When W2ZnCuO8 [P1] (start: r²SCAN) is calculated with spin-polarised G0W0@r2SCAN (with r2SCAN+U's spin-orbit coupling added), the fundamental gap from one-shot GW on top of r2SCAN with SOC included is 2.51 eV, the conduction band edge spin splitting (r2SCAN+G0W0 with SOC) is 0.00 eV and the position of the lowest empty d state relative to the CBM from r²SCAN-based G₀W₀ with spin-orbit coupling is 0.00 eV.